Q: What does DFT (r2SCAN) give for orthorhombic Ti₇As₂S₂ (Imm2)?
A: The mean atoms-in-molecules (AIM) charge on Ti is 1.01 e, the mean atoms-in-molecules (AIM) charge on As is -1.72 e and the mean atoms-in-molecules (AIM) charge on S is -1.81 e.